Simulation summary

formula; symmetry; method; remark; volume of the conventional unit cell (20 atoms) [Å³]; volume per atom [Å³]
strontium chromium tantalum oxide Sr2CrTaO6; I4/m; DFT (r2SCAN); not the ground state; 245.0; 12.25